Computed values

TiIr in P4/mmm
functional: GAM
unit cell volume: 29.89 Å³
number of formula units Z: 1

Ba$_{15}$MgHf$_{4}$Ti$_{12}$O$_{48}$ in #8
functional: DFT-HSE06
unit cell volume (160 atoms): 2126 Å³

Ta2Si3C3Sn2 in R3m
functional: DFT (LDA)
unit cell volume (hexagonal axes, 30 atoms): 445.2 Å³

HfVSi in #129
functional: DFT-PBEsol
unit cell volume: 93.89 Å³
number of atoms in the cell: 6
volume per atom: 15.65 Å³

AgCdPS$_{4}$ in #82
functional: DFT-PBEsol
unit cell volume: 328.1 Å³
number of formula units Z: 2

VSnS$_{4}$ in #14
functional: DFT-PBEsol
unit cell volume (Z = 2): 224.6 Å³
volume per atom: 18.72 Å³

Cu2NI in C2
functional: PET-OMat-S (machine-learned potential)
unit cell volume (Z = 2): 160.2 Å³
volume per atom: 20.03 Å³

LiGaHf2O6 in P4/mmm
functional: DFT-PBE
unit cell volume (Z = 1): 136.0 Å³

Ca$_{2}$GdIr in #63
functional: DFT-PBEsol
unit cell volume: 453.7 Å³
number of atoms in the cell: 16
volume per atom: 28.35 Å³

RuIrAgCu in #156
functional: optB86b-vdW
unit cell volume: 57.22 Å³
number of atoms in the cell: 4
volume per atom: 14.30 Å³

scandium orthoaluminate in #161
functional: SevenNet-0 (machine-learned potential)
unit cell volume (hexagonal axes): 301.8 Å³
number of atoms in the cell: 30

Bi$_{2}$O$_{2}$(SeO$_{4}$) in #68
functional: DFT-r2SCAN
unit cell volume (36 atoms): 500.8 Å³